First-principles data

[r2SCAN] SrMgNiH4 (P213): highest phonon frequency ω_max = 1616 cm⁻¹, ⟨ωph⟩ = 624 cm⁻¹, ΘD from the first moment of the phonon DOS = 1198 K, largest gap in the vibrational density of states (VDOS) = 675 cm⁻¹, phonon zero-point energy EZP = 116.1 meV atom⁻¹, cV(298 K) = 0.582 J/(g K)
[r2SCAN] CuMgO2 (I41/amd): highest phonon frequency ω_max = 638 cm⁻¹, highest long-wavelength LO phonon frequency ωLO = 638 cm⁻¹, ⟨ωph⟩ = 351 cm⁻¹, ΘD from the first moment of the phonon DOS = 674 K, largest gap in the vibrational density of states (VDOS) = 0 cm⁻¹, phonon zero-point energy EZP = 65.4 meV atom⁻¹